Computed values

According to r2SCAN+rVV10, KPbDyBr6 in P-31c, No. 163 (remark: 4f levels left out) has an energy above hull of 27 meV/atom, a density of 4.49 g/cm³ and a formation energy with spin-orbit coupling of -1.706 eV/atom. According to r2SCAN+rVV10, AlAsSe4 in C2/c, No. 15 has an energy above hull of 110 meV/atom, a cohesive energy of 3.30 eV/atom and a density of 3.99 g/cm³. At the r2SCAN level, Ba2O(SO4) in C2/m, No. 12 shows an energy above hull of 28 meV/atom, a cohesive energy of 5.16 eV/atom and a density of 4.54 g/cm³. At the r2SCAN+rVV10 level, C18H20N4O4 in P1, No. 1 shows an energy above hull of 228 meV/atom, a cohesive energy of 4.88 eV/atom and a density of 1.47 g/cm³. At the r2SCAN level, LiMg6ScO8 in P4/mmm, No. 123 shows an energy above hull of 23 meV/atom, a cohesive energy of 5.43 eV/atom and a density of 3.59 g/cm³. At the r2SCAN+rVV10 level, Cs3ErY2Te6 in C2/m, No. 12 (remark: 4f levels left out) shows an energy above hull of 1 meV/atom, a density of 5.41 g/cm³ and a formation energy with spin-orbit coupling of -1.649 eV/atom. According to r2SCAN+U, CuTcO4Br in C2/m, No. 12 has an energy above hull of 75 meV/atom and a density of 4.20 g/cm³. At the r2SCAN+rVV10 level, Rb2AuCl in Cmcm, No. 63 shows an energy above hull of 17 meV/atom, a cohesive energy of 2.95 eV/atom, a density of 4.74 g/cm³ and a formation energy with spin-orbit coupling of -1.232 eV/atom. At the r2SCAN+rVV10 level, Cs2Ag2SnTe4 in Fmm2, No. 42 shows an energy above hull of 0.0 meV/atom, a cohesive energy of 3.01 eV/atom, a density of 5.77 g/cm³ and a formation energy with spin-orbit coupling of -0.630 eV/atom. According to r2SCAN, Cs4PtS in P4/mmm has an energy above hull of 19 meV/atom, a cohesive energy of 2.56 eV/atom, a density of 4.67 g/cm³ and a formation energy with spin-orbit coupling of -0.637 eV/atom. According to r2SCAN+rVV10, Cs8Au3HBr4 in R-3m, No. 166 has an energy above hull of 76 meV/atom, a cohesive energy of 2.73 eV/atom, a density of 4.55 g/cm³ and a formation energy with spin-orbit coupling of -1.086 eV/atom. At the r2SCAN+rVV10 level, Tl3Pu3TiS8 in R-3m, No. 166 shows an energy above hull of 41 meV/atom, a cohesive energy of 4.67 eV/atom, a density of 6.78 g/cm³ and a formation energy with spin-orbit coupling of -1.444 eV/atom. According to r2SCAN+rVV10, C15H20O3 in P21, No. 4 has an energy above hull of 170 meV/atom, a cohesive energy of 4.70 eV/atom and a density of 1.28 g/cm³. At the r2SCAN+rVV10 level, Cs2RuI2F4 in C2/m, No. 12 shows an energy above hull of 56 meV/atom, a cohesive energy of 3.64 eV/atom, a density of 4.66 g/cm³ and a formation energy with spin-orbit coupling of -2.008 eV/atom. As measured, Sb2S3 (Pnma) has a cohesive energy of 3.12 eV per atom (heats of formation). As measured, Sb2S3 (orthorhombic, Pnma) has a density of 4.61 g/cm³ (single crystal, 293 K). As measured, Sb2S3 (phase not stated) has a formation enthalpy of -33.9 kcal/mol (lilac form; from rhombic S). At the r2SCAN+rVV10 level, Sb2S3 in P21/c shows an energy above hull of 34 meV/atom, a cohesive energy of 3.25 eV/atom, a density of 4.32 g/cm³ and a formation energy with spin-orbit coupling of -0.277 eV/atom. According to r2SCAN, K3Tb(PO4)2 in P21/m, No. 11 (remark: 4f levels left out) has an energy above hull of 0.0 meV/atom and a density of 3.98 g/cm³. According to r2SCAN+rVV10, C18H18SiSn in P-1 has an energy above hull of 226 meV/atom, a cohesive energy of 4.92 eV/atom, a density of 1.56 g/cm³ and a formation energy with spin-orbit coupling of 0.057 eV/atom. At the r2SCAN+rVV10 level, Bi3TeBr7 in P3m1 shows an energy above hull of 14 meV/atom, a cohesive energy of 2.59 eV/atom, a density of 5.62 g/cm³ and a formation energy with spin-orbit coupling of -0.641 eV/atom. At the r2SCAN+rVV10 level, SrPu4S8 in C2/m shows an energy above hull of 114 meV/atom, a cohesive energy of 5.13 eV/atom, a density of 5.64 g/cm³ and a formation energy with spin-orbit coupling of -1.961 eV/atom. According to r2SCAN+rVV10, PaI3Br in C2/m, No. 12 has an energy above hull of 47 meV/atom, a cohesive energy of 3.76 eV/atom, a density of 5.34 g/cm³ and a formation energy with spin-orbit coupling of -1.205 eV/atom. At the r2SCAN level, Na4Ce3YS8 in R-3m, No. 166 shows an energy above hull of 5 meV/atom, a cohesive energy of 4.85 eV/atom and a density of 3.66 g/cm³. According to r2SCAN, SrHfWO6 in P-31c, No. 163 has an energy above hull of 101 meV/atom, a cohesive energy of 6.78 eV/atom, a density of 6.93 g/cm³ and a formation energy with spin-orbit coupling of -3.085 eV/atom. At the r2SCAN+rVV10 level, ErAgP2Se6 in P-31c, No. 163 (remark: 4f levels left out) shows an energy above hull of 0.0 meV/atom and a density of 5.35 g/cm³. According to r2SCAN+rVV10, Rb3Ge2I7 in I4/mmm has an energy above hull of 31 meV/atom, a cohesive energy of 2.73 eV/atom, a density of 4.24 g/cm³ and a formation energy with spin-orbit coupling of -0.983 eV/atom.